First-principles data

Calculations on Cu3 Ge1 O4 in C2/m, No. 12 (temperature: 300) with Boltzmann equation in r2SCAN+U (remark: without scattering by spins) yield a mean lattice thermal conductivity in r2SCAN+U at 300 K of 24.2 W/(m K), a lattice thermal conductivity in its worst direction at 300 K by the Boltzmann equation in r2SCAN+U of 11.81 W/(m K) and a ratio of the best direction's lattice thermal conductivity to the worst's at 300 K by the Boltzmann equation in r2SCAN+U of 2.79.